DFT results

Formula, Symmetry, Theory, Result
Au4SnSiSb2, Imma, PET-OMAD-S (machine-learned potential), unit cell volume (32 atoms) 677.0 Å³
cubic SrAu₂, Fd3̄m, PET-MAD-S 1.6 (machine-learned potential), unit cell volume (24 atoms) 549.0 Å³
orthorhombic FrCuO₂, Cmcm, r2SCAN meta-GGA, conventional cell volume (Z = 4) 367.4 Å³
orthorhombic Y₂Sc₂InGa₂N₇, Imm2, r2SCAN meta-GGA, unit-cell volume 336.1 Å³; number of formula units Z 2